* Fm-3m Cu(100) on I4/mmm Mn2Au(001): r2SCAN+rVV10 W_sep 2.89 J/m2, shortest nearest-neighbour distance across the interface 2.47 Å, ΔΦ (Cu relative to Mn2Au) -0.0455 eV
* I-4 ZnIn2Se4(100) on Cmme Pb2OClF(010): r2SCAN+rVV10 W_sep 0.861 J/m2, shortest nearest-neighbour distance across the interface 2.33 Å, interface dipole (ID) 0.730 eV
* cubic Cu3TaTe4 (100)/tetragonal PbF4 (001) junction: r2SCAN+rVV10 W_sep 3.21 J/m2, shortest nearest-neighbour distance across the interface 1.85 Å
* tetragonal In (110)/tetragonal Hf3Si2 (110) junction, coincidence cell 4: r2SCAN+rVV10 W_sep 2.85 J/m2, shortest nearest-neighbour distance across the interface 2.91 Å, ΔΦ (In relative to Hf3Si2) -0.0554 eV
* Fm-3m Pt(110) on I4/mmm SnF4(001), fit 2: r2SCAN+rVV10 (remark: this method failed a lab check: work of separation) W_sep 0.436 J/m2
* cubic Ni3Ge (111)/hexagonal WB2 (0001) junction: r2SCAN+rVV10 W_sep 5.07 J/m2, shortest nearest-neighbour distance across the interface 2.43 Å, ΔΦ (Ni3Ge relative to WB2) -0.05 eV
* hexagonal Sc5Ge3 (0001)/trigonal SrZn2P2 (0001) junction: r2SCAN+rVV10 (remark: this method failed a lab check: work of separation) W_sep 2.10 J/m2
* Fd-3m Ag2MoO4(110) on P42/mnm TiO2(110): r2SCAN+rVV10 W_sep 0.746 J/m2, shortest nearest-neighbour distance across the interface 1.90 Å, interface dipole (ID) -0.563 eV
* orthorhombic YF3 (010)/orthorhombic CsO (011) junction: r2SCAN+rVV10 W_sep 0.18 J/m2, shortest nearest-neighbour distance across the interface 3.23 Å, interface dipole (ID) 0.27 eV
* cubic Pt (111)/orthorhombic Ca2Sn (100) junction: r2SCAN+rVV10 (remark: this method failed a lab check: work of separation) W_sep 2.53 J/m2
* cubic ZnTe (110)/monoclinic HfO2 (10-1) junction: r2SCAN+rVV10 W_sep 0.489 J/m2, shortest nearest-neighbour distance across the interface 1.94 Å, interface dipole (ID) 0.116 eV
* cubic PtP2 (100)/cubic MgO (100) junction: r2SCAN+rVV10 W_sep 0.485 J/m2, shortest nearest-neighbour distance across the interface 2.92 Å, interface dipole (ID) 0.437 eV
* tetragonal CaO2 (001)/cubic ZnS (100) junction: r2SCAN+rVV10 W_sep 0.61 J/m2, shortest nearest-neighbour distance across the interface 1.98 Å, interface dipole (ID) -1.09 eV
* monoclinic Ir4Si5 (001)/cubic PbSe (100) junction: r2SCAN+rVV10 (remark: this method failed a lab check: work of separation) W_sep 1.10 J/m2
* orthorhombic Sb2Se3 (100)/cubic AlP (100) junction: r2SCAN+rVV10 W_sep 0.50 J/m2, shortest nearest-neighbour distance across the interface 2.54 Å, interface dipole (ID) -0.32 eV
* tetragonal CuInS2 (110)/cubic CdTe (110) junction: r2SCAN+rVV10 W_sep 0.393 J/m2, shortest nearest-neighbour distance across the interface 2.61 Å, interface dipole (ID) 0.501 eV
* Fm-3m ErAs(100) on P4/mmm TaRu(101): r2SCAN+rVV10 W_sep 2.39 J/m2, shortest nearest-neighbour distance across the interface 2.57 Å, ΔΦ (ErAs relative to TaRu) -0.599 eV
* Ca(111) on B-ended HfB2(0001) (aluminium diboride structure): r2SCAN+rVV10 W_sep 3.67 J/m2, metal–substrate work of adhesion Wa (not exceeding 2σ_metal) 1.12 J/m2, contact angle 0 deg, film–substrate separation 1.99 Å
* Imma MgB7(010) on Fd-3m Ge(110): r2SCAN+rVV10 W_sep 3.26 J/m2, shortest nearest-neighbour distance across the interface 2.14 Å, interface dipole (ID) -0.816 eV
* P-6m2 NbN(10-10) on R-3m NaTlO2(10-14): r2SCAN+rVV10 (remark: this method failed a lab check: work of separation) W_sep 0.934 J/m2
* Cu(111) on YVO4(110) (zircon structure): r2SCAN+rVV10 (remark: this method failed a lab check: a work of adhesion's change between two substrates) W_sep 0.680 J/m2, metal–substrate work of adhesion Wa (not exceeding 2σ_metal) 0.684 J/m2, contact angle 129 deg
* I4/mmm Ca4As2O(001) on Pm-3m BaZrO3(100): r2SCAN+rVV10 W_sep 1.27 J/m2, shortest nearest-neighbour distance across the interface 2.33 Å, interface dipole (ID) 1.19 eV
* orthorhombic SrHfO3 (010)/tetragonal MgGeP2 (001) junction: r2SCAN+rVV10 W_sep 1.28 J/m2, shortest nearest-neighbour distance across the interface 1.99 Å, interface dipole (ID) -1.29 eV
* rhombohedral YOF (0001)/monoclinic LaNbO4 (110) junction: r2SCAN+rVV10 W_sep 0.685 J/m2, shortest nearest-neighbour distance across the interface 2.40 Å, interface dipole (ID) 0.703 eV
* cubic PrH2 (111)/hexagonal Nb2GaC (0001) junction, coincidence cell 2: r2SCAN+rVV10 W_sep 2.42 J/m2, shortest nearest-neighbour distance across the interface 1.92 Å, ΔΦ (PrH2 relative to Nb2GaC) -2.06 eV
* cubic Au (111)/orthorhombic GeSe (100) junction: r2SCAN+rVV10 (remark: this method failed a lab check: work of separation) W_sep 0.958 J/m2
* P31c Si3N4(10-10) on Fd-3m Si(100), fit 2: r2SCAN+rVV10 W_sep 2.05 J/m2, shortest nearest-neighbour distance across the interface 1.78 Å, interface dipole (ID) -1.33 eV
* rhombohedral Bi4Se3 (0001)/monoclinic TaTe2 (20-1) junction: r2SCAN+rVV10 W_sep 0.37 J/m2, shortest nearest-neighbour distance across the interface 3.49 Å, ΔΦ (Bi4Se3 relative to TaTe2) -0.72 eV
* Fddd TiGe2(111) on Fm-3m TiC(100), fit 2: r2SCAN+rVV10 W_sep 1.67 J/m2, shortest nearest-neighbour distance across the interface 1.95 Å, ΔΦ (TiGe2 relative to TiC) -0.196 eV
* P6/mmm YSi2(10-10) on Fd-3m CoAl2O4(100): r2SCAN+rVV10 (remark: this method failed a lab check: work of separation) W_sep 1.80 J/m2
* cubic HoRh (110)/cubic AlP (110) junction: r2SCAN+rVV10 (remark: this method failed a lab check: work of separation) W_sep 2.04 J/m2
* orthorhombic Sb2S3 (100)/tetragonal MgGeP2 (001) junction: r2SCAN+rVV10 W_sep 0.59 J/m2, shortest nearest-neighbour distance across the interface 2.10 Å, interface dipole (ID) -0.15 eV